First-principles data

When Nb9O14 (P4mm) is calculated with r2SCAN, the volume of the conventional unit cell is 287.7 Å³, the number of atoms in the cell is 23 and the volume per atom is 12.51 Å³.
When orthorhombic Y4N2Te3 (Pnnm, No. 58) is calculated with r2SCAN, the cell volume (18 atoms) is 468.2 Å³.